{"formula": "rock-salt CaO", "sg": "Fm-3m", "case": "+1.6% uniaxial strain along [110]", "xc": "DFT-r2SCAN", "lowest optical phonon at the zone centre (negative if imaginary) [cm⁻¹]": 267.9, "mean electronic relative permittivity": 3.519, "long-wavelength refractive index (mean over directions)": 1.876, "observed": "unstrained CaO (Fm-3m): electronic permittivity 3.28 (square of refractive index); unstrained CaO (cubic, Fm-3m): refractive index 1.8396 (single crystal, at 589 nm, 298 K)"}
{"formula": "SnAg2BeSe4", "sg": "I-4", "xc": "DFT-r2SCAN", "lowest optical phonon at the zone centre (negative if imaginary) [cm⁻¹]": 27.62, "mean lattice thermal conductivity at 300 K [W/(m K)]": 0.948, "lattice thermal conductivity along the c axis at 300 K [W/(m K)]": 0.800, "mean lattice thermal conductivity at 300 K with a single isotope of each element [W/(m K)]": 0.950}
{"formula": "ordered Sc0.2Ga0.8N", "sg": "I4/m", "xc": "DFT-HSE06", "lowest optical phonon at the zone centre (negative if imaginary) [cm⁻¹]": 63.56}
{"formula": "Sr4OSe3", "sg": "R-3m", "xc": "optPBE-vdW", "lowest optical phonon at the zone centre (negative if imaginary) [cm⁻¹]": 56.30}
{"formula": "InCo2PdSb", "sg": "P3m1", "xc": "DFT-r2SCAN", "lowest optical phonon at the zone centre (negative if imaginary) [cm⁻¹]": 82.20}
{"formula": "ordered In0.4Ga0.4Al0.2As", "sg": "R3m", "xc": "PET-MAD-S 1.6 (machine-learned potential)", "lowest optical phonon at the zone centre (negative if imaginary) [cm⁻¹]": 35.43}
{"formula": "YTeO", "sg": "Cmce", "xc": "SevenNet-l3i5 (machine-learned potential)", "lowest optical phonon at the zone centre (negative if imaginary) [cm⁻¹]": 43.70}
{"formula": "Sn2Pb2MgS5", "sg": "Imm2", "case": "on the lattice of MgPb2Sn2Se5", "xc": "DFT-PBEsol", "lowest optical phonon at the zone centre (negative if imaginary) [cm⁻¹]": -116.8}